DFT results

At the HSE06 level, F_O in Ba2LaO6Ta (P21/c) (at (0.2, 0.0, 0.27) on a 4e lattice site) (remark: further charges may be stable) shows a transition level ε(0/+) measured from the VBM of 5.09 eV and a transition level ε(0/+) measured down from the CBM of 0.00 eV. At the HSE06 level, Mn_Si in melt-quenched amorphous Hf18.18N18.18O45.45Si18.18 (site average) (remark: this method failed its lab check in oxides; a learned potential made the glass) shows a transition level ε(0/+) measured from the VBM of 0.63 eV, a transition level ε(0/+) measured down from the CBM of 3.75 eV, a transition level ε(−/0) measured from the VBM of 1.14 eV, a transition level ε(−/0) measured down from the CBM of 3.24 eV, a transition level ε(2−/−) measured from the VBM of 2.22 eV and a transition level ε(2−/−) measured down from the CBM of 2.16 eV. According to r²SCAN with HSE06 band edges, N_Se in pyrite-type MgSe2 (remark: further charges may be stable) has a transition level ε(−/0) measured from the VBM of 0.69 eV and a transition level ε(−/0) measured down from the CBM of 1.94 eV. According to HSE06, La_Ca in ordered Sr0.5Ca0.5Se (P4/nmm) (remark: further charges may be stable) has a transition level ε(0/+) measured from the VBM of 2.95 eV and a transition level ε(0/+) measured down from the CBM of 0.04 eV. At the r²SCAN+rVV10 with HSE06 band edges level, O_Sb in AsCa6PSb2 (P21/c) shows a transition level ε(0/+) measured from the VBM of 1.14 eV, a transition level ε(0/+) measured down from the CBM of 0.56 eV, a transition level ε(−/0) measured from the VBM of 1.64 eV and a transition level ε(−/0) measured down from the CBM of 0.06 eV. According to HSE06, the Li_i–Ca_Hf center in monoclinic HfO2 (remark: at or just beyond a band edge in HSE06) has a transition level ε(2−/−) measured from the VBM of 5.74 eV and a transition level ε(2−/−) measured down from the CBM of -0.05 eV. According to HSE06, O vacancy in wolframite-type ScNbO4 (P2/c) (site 4g at 0.28 0.39 0.06) (remark: further charges may be stable) has a transition level ε(+/2+) measured from the VBM of 3.70 eV, a transition level ε(+/2+) measured down from the CBM of 1.51 eV, a transition level ε(0/+) measured from the VBM of 3.92 eV and a transition level ε(0/+) measured down from the CBM of 1.29 eV. At the r²SCAN+rVV10 with HSE06 band edges level, interstitial As in Ga5As3Se3 (Pmm2) (remark: further charges may be stable) shows a transition level ε(0/+) measured from the VBM of 0.80 eV and a transition level ε(0/+) measured down from the CBM of 0.67 eV. At the HSE06 level, Va_Sr in Ga2Ge2O8Sr (P21/c) (remark: further charges may be stable) shows a transition level ε(+/2+) measured from the VBM of 0.45 eV, a transition level ε(+/2+) measured down from the CBM of 4.70 eV, a transition level ε(0/+) measured from the VBM of 1.06 eV, a transition level ε(0/+) measured down from the CBM of 4.08 eV, a transition level ε(−/0) measured from the VBM of 1.16 eV and a transition level ε(−/0) measured down from the CBM of 3.98 eV. According to r²SCAN with HSE06 band edges, Va_O in BeO4Zn3 (Pmn21) (4b site (0.22, 0.68, 0.6)) (remark: further charges may be stable) has a transition level ε(0/2+) measured from the VBM of 1.89 eV and a transition level ε(0/2+) measured down from the CBM of 1.59 eV. According to r²SCAN with HSE06 band edges, Zr_Y in scheelite-type O4VY (remark: further charges may be stable) has a transition level ε(0/+) measured from the VBM of 3.37 eV and a transition level ε(0/+) measured down from the CBM of 1.03 eV. According to HSE06, N_O in perovskite GaO3Y (Pnma) (8d site (0.2, 0.55, 0.7)) (remark: further charges may be stable) has a transition level ε(+/3+) measured from the VBM of 1.62 eV, a transition level ε(+/3+) measured down from the CBM of 4.20 eV, a transition level ε(0/+) measured from the VBM of 1.68 eV, a transition level ε(0/+) measured down from the CBM of 4.13 eV, a transition level ε(−/0) measured from the VBM of 2.28 eV and a transition level ε(−/0) measured down from the CBM of 3.54 eV. According to HSE06, N_Ga in ordered Ga0.75Al0.25N (P-43m) has a transition level ε(+/2+) measured from the VBM of 1.00 eV, a transition level ε(+/2+) measured down from the CBM of 2.63 eV, a transition level ε(0/+) measured from the VBM of 2.11 eV, a transition level ε(0/+) measured down from the CBM of 1.52 eV, a transition level ε(−/0) measured from the VBM of 2.40 eV and a transition level ε(−/0) measured down from the CBM of 1.23 eV. According to HSE06, Cu_i in BeCN2 (I-42d) has a transition level ε(+/2+) measured from the VBM of 1.41 eV and a transition level ε(+/2+) measured down from the CBM of 4.40 eV. According to HSE06, interstitial Th in Th2O(PO4)2 (Cmce) has a transition level ε(2+/4+) measured from the VBM of 3.27 eV, a transition level ε(2+/4+) measured down from the CBM of 3.68 eV, a transition level ε(+/2+) measured from the VBM of 5.36 eV and a transition level ε(+/2+) measured down from the CBM of 1.59 eV. According to r²SCAN+rVV10 with HSE06 band edges, In_i in In2Se3 (Imm2) (remark: further charges may be stable) has a transition level ε(+/3+) measured from the VBM of 0.88 eV and a transition level ε(+/3+) measured down from the CBM of 0.26 eV. According to r²SCAN with HSE06 band edges, O vacancy in SrLa2O4 (Fd-3m) (remark: further charges may be stable) has a transition level ε(+/2+) measured from the VBM of 2.81 eV, a transition level ε(+/2+) measured down from the CBM of 2.33 eV, a transition level ε(0/+) measured from the VBM of 4.12 eV and a transition level ε(0/+) measured down from the CBM of 1.02 eV. At the HSE06 level, As_Al in Al2As3Ga (Cc) (4a site at (0.5, 0.08, 0.5)) shows a transition level ε(+/2+) measured from the VBM of 0.72 eV, a transition level ε(+/2+) measured down from the CBM of 1.36 eV, a transition level ε(0/+) measured from the VBM of 1.11 eV, a transition level ε(0/+) measured down from the CBM of 0.96 eV, a transition level ε(−/0) measured from the VBM of 2.03 eV and a transition level ε(−/0) measured down from the CBM of 0.04 eV. At the HSE06 level, Cr on Ga's site in Ag2GaAlS4 (I-4) shows a transition level ε(0/+) measured from the VBM of 0.44 eV, a transition level ε(0/+) measured down from the CBM of 2.27 eV, a transition level ε(−/0) measured from the VBM of 1.55 eV and a transition level ε(−/0) measured down from the CBM of 1.15 eV. At the DD-RSH-CAM level, interstitial Bi in LuBiO3 (Pnma) shows a transition level ε(3+/5+) measured from the VBM of 0.91 eV, a transition level ε(3+/5+) measured down from the CBM of 3.58 eV, a transition level ε(2+/3+) measured from the VBM of 1.94 eV, a transition level ε(2+/3+) measured down from the CBM of 2.55 eV, a transition level ε(+/2+) measured from the VBM of 2.08 eV and a transition level ε(+/2+) measured down from the CBM of 2.41 eV. According to HSE06, F_i in m-O2Zr (remark: F_i(+1) can rearrange into a lower defect; the host may rearrange around F_i(0); F_i can rearrange into a lower defect) has a transition level ε(0/+) measured from the VBM of 0.52 eV and a transition level ε(0/+) measured down from the CBM of 4.69 eV. At the HSE06 level, In_Cd in stannite-type CdCu2SiTe4 shows a transition level ε(0/+) measured from the VBM of 1.15 eV, a transition level ε(0/+) measured down from the CBM of 0.15 eV, a transition level ε(−/0) measured from the VBM of 1.21 eV and a transition level ε(−/0) measured down from the CBM of 0.09 eV. At the DD-RSH-CAM level, Va_O in Li5O4Tl (P42/nmc) (Wyckoff site 8g, x = 0.25, y = 0.64, z = 0.02) (remark: further charges may be stable) shows a transition level ε(+/2+) measured from the VBM of 2.48 eV, a transition level ε(+/2+) measured down from the CBM of 2.40 eV, a transition level ε(0/+) measured from the VBM of 2.74 eV and a transition level ε(0/+) measured down from the CBM of 2.14 eV. According to HSE06, S_Hg in Cd2HgS3 (Cmc21) has a transition level ε(2−/−) measured from the VBM of 1.61 eV and a transition level ε(2−/−) measured down from the CBM of 0.00 eV.